DFT results

Mn2FeNi9 (space group Cmmm) by MACE-MPA-0 (machine-learned potential) -> volume of the conventional unit cell 272.1 Å³, number of atoms in the cell 24
NaHTi2O5 (space group #8) by r²SCAN+D3(BJ) -> volume of the unit cell 200.6 Å³, number of atoms in the cell 18
Mg8Zn7GeSi16As32 (space group I-4) by HSEsol -> unit-cell volume (Z = 2) 2845 Å³, volume per atom 22.23 Å³
SrP (space group P-62m) by LAK -> unit cell volume 348.0 Å³, number of atoms in the cell 12
NaLi2Zn3P3 (space group #160) by r2SCAN -> cell volume (hexagonal axes, 27 atoms) 470.1 Å³, volume per atom 17.41 Å³
dipotassium tellurate (space group #70) by r2SCAN -> unit cell volume 1121 Å³, number of atoms in the cell 56
NbAlN2 (space group #164) by LDA -> volume of the unit cell (4 atoms) 37.52 Å³
NaCuZnSnSe4 (space group I-4) by PET-MAD-S 1.6 (machine-learned potential) -> volume of the unit cell (16 atoms) 410.9 Å³
NaFeCrF6 (space group #1) by PBE+U -> unit-cell volume 356.9 Å³, number of atoms in the cell 27, volume per atom 13.22 Å³
V5Ni (space group #65) by PBEsol -> unit cell volume 149.2 Å³, number of atoms in the cell 12
CsRbNiCl5 (space group #44) by PBEsol -> unit cell volume 479.1 Å³, number of formula units Z 2, volume per atom 29.95 Å³
Li5MnPt6 (space group #71) by r2SCAN (remark: not the ground state) -> unit-cell volume 331.4 Å³, number of atoms in the cell 24, volume per atom 13.81 Å³
KTaSiO5 (space group #15) by r2SCAN -> cell volume 417.0 Å³, number of formula units Z 4
IrCu3 (space group #12) by vdW-DF-C09 -> cell volume V (8 atoms) 97.74 Å³
CrCu5 (space group #123) by MACE-MPA-0 (machine-learned potential) (remark: not the ground state) -> conventional cell volume 72.26 Å³, number of formula units Z 1
rock-salt CaS (space group Fm-3m) by r²SCAN+D3(BJ) -> cell volume (Z = 4) 182.4 Å³
TaNbRh4Al6 (space group #139) by PET-OMat-S (machine-learned potential) -> unit-cell volume 351.1 Å³, number of formula units Z 2, volume per atom 14.63 Å³
LuAl2Ga2N5 (space group R3m) by r2SCAN -> unit-cell volume (hexagonal axes) 358.4 Å³, number of atoms in the cell 30
Na4CoIr3S8 (space group #166) by r2SCAN -> unit cell volume (hexagonal axes, Z = 3) 834.7 Å³, volume per atom 17.39 Å³
KAlSeS (space group #5) by r2SCAN -> cell volume V (16 atoms) 456.3 Å³
InCu3O2 (space group #166) by WC -> cell volume V (hexagonal axes, 18 atoms) 279.4 Å³, volume per atom 15.52 Å³
GdWO4I (space group #12) by r2SCAN -> conventional cell volume 542.1 Å³, number of formula units Z 4, volume per atom 19.36 Å³
Ir3Pt2P2 (space group #129) by r²SCAN+rVV10 -> volume of the unit cell 208.0 Å³, number of formula units Z 2
HfCuSn (space group P63mc) by MACE-MPA-0 (machine-learned potential) -> volume of the conventional unit cell 112.0 Å³, number of atoms in the cell 6